Calculated properties

When Ba2MnS3 (space group C2221) is calculated with r²SCAN, the density ρ is 4.23 g/cm3, the E_compound − E_competing phases is 17 meV/atom and the cohesive energy Ec is 4.70 eV atom⁻¹.
When Tm(OH)3 (space group P63/m) is calculated with optB86b-vdW, the density ρ is 6.36 g/cm3 and the E_compound − E_competing phases is 0 meV/atom. Experimentally, Tm(OH)3 (P63/m) has a density of 6.28 g/cm³.
We ran PBEsol on BaPdSb3 (space group Pm-3m) and found that its density ρ is 6.82 g/cm3 and its density of states at the Fermi level is 0.83 per eV per atom.
We ran PBEsol on CsLiSO4 (space group F-43m) and found that its density ρ is 3.30 g/cm3.
When Cr2SeS2 (space group P1) is calculated with r²SCAN, the density ρ is 4.51 g/cm3, the E_compound − E_competing phases is 8 meV/atom and the cohesive energy Ec is 4.05 eV atom⁻¹.
We ran r²SCAN on Mn2VF6 (space group Pbcn) and found that its density ρ is 4.03 g/cm3, its E_compound − E_competing phases is 7 meV/atom and its cohesive energy Ec is 4.76 eV atom⁻¹.
We ran r²SCAN on Ba2BiF (space group C2/c) and found that its density ρ is 5.86 g/cm3, its E_compound − E_competing phases is 83 meV/atom and its cohesive energy Ec is 4.05 eV atom⁻¹.
When Ni5PdGaTe2 (space group I4mm) is calculated with r²SCAN, the density ρ is 8.66 g/cm3, the E_compound − E_competing phases is 53 meV/atom, the cohesive energy Ec is 4.09 eV atom⁻¹ and the density of states at the Fermi level is 0.50 per eV per atom.
We ran r2SCAN+rVV10 on CsAuBr3 (space group I4/mcm) and found that its density ρ is 5.74 g/cm3, its cohesive energy Ec is 2.83 eV atom⁻¹ and its density of states at the Fermi level is 0.071 per eV per atom.
When HfGa5Al2B4 (space group P-3m1) is calculated with PBEsol, the density ρ is 6.44 g/cm3 and the density of states at the Fermi level is 0.20 per eV per atom.
When YPt5P (space group P4/mmm) is calculated with r²SCAN, the density ρ is 15.89 g/cm3, the cohesive energy Ec is 6.00 eV atom⁻¹ and the density of states at the Fermi level is 0.21 per eV per atom.
We ran r²SCAN on K2ZnSiSe4 (space group I-42m) and found that its density ρ is 3.90 g/cm3, its E_compound − E_competing phases is 19 meV/atom and its cohesive energy Ec is 3.29 eV atom⁻¹.
When KGeOsO5 (space group C2/c) is calculated with r²SCAN, the density ρ is 6.07 g/cm3, the E_compound − E_competing phases is 44 meV/atom and the cohesive energy Ec is 4.95 eV atom⁻¹.
When TcSb2 (space group Pnnm) is calculated with r2SCAN+rVV10, the density ρ is 8.52 g/cm3, the cohesive energy Ec is 4.14 eV atom⁻¹ and the density of states at the Fermi level is 0.31 per eV per atom.
We ran r²SCAN on BiClF2 (space group P-3m1) and found that its density ρ is 5.84 g/cm3, its E_compound − E_competing phases is 59 meV/atom and its cohesive energy Ec is 3.40 eV atom⁻¹.
We ran PBE on CrB4 (space group Pnnm) and found that its density ρ is 4.30 g/cm3, its E_compound − E_competing phases is -59 meV/atom, its cohesive energy Ec is 6.14 eV atom⁻¹ and its density of states at the Fermi level is 0.08 per eV per atom. Measurements on it find a density of 4.25 g/cm³ (theoretical density).
When vacancy-ordered double perovskite Cs2SnI6 is calculated with r2SCAN+rVV10, the density ρ is 4.86 g/cm3, the E_compound − E_competing phases is -34 meV/atom and the cohesive energy Ec is 2.61 eV atom⁻¹.
When Fe3Co4Be (space group Im-3m) is calculated with PBE, the density ρ is 7.86 g/cm3, the E_compound − E_competing phases is 28 meV/atom, the cohesive energy Ec is 4.91 eV atom⁻¹ and the density of states at the Fermi level is 0.33 per eV per atom.
We ran r²SCAN on γ-Zn3(PO4)2 (space group P21/c) and found that its density ρ is 4.02 g/cm3, its E_compound − E_competing phases is -17 meV/atom and its cohesive energy Ec is 4.71 eV atom⁻¹. Experiment gives Zn3(PO4)2 (monoclinic, C2/c) a density of 3.83 g/cm³.
When NiSO3·5H2O (space group P1) is calculated with r2SCAN+rVV10, the density ρ is 2.35 g/cm3, the E_compound − E_competing phases is 53 meV/atom and the cohesive energy Ec is 3.81 eV atom⁻¹.
When Si3Br7 (space group P-1) is calculated with r2SCAN+D4, the density ρ is 3.45 g/cm3 and the E_compound − E_competing phases is 168 meV/atom.
When KPdH4 (space group Cmcm) is calculated with r2SCAN+rVV10, the density ρ is 3.14 g/cm3, the cohesive energy Ec is 2.59 eV atom⁻¹ and the density of states at the Fermi level is 0.044 per eV per atom.
We ran r2SCAN+U on BaCrO3 (space group P63/mmc) and found that its density ρ is 5.75 g/cm3 and its density of states at the Fermi level is 0.45 per eV per atom.
We ran r²SCAN on LaMnIn (space group Imma) and found that its density ρ is 6.82 g/cm3, its cohesive energy Ec is 3.55 eV atom⁻¹ and its density of states at the Fermi level is 0.67 per eV per atom.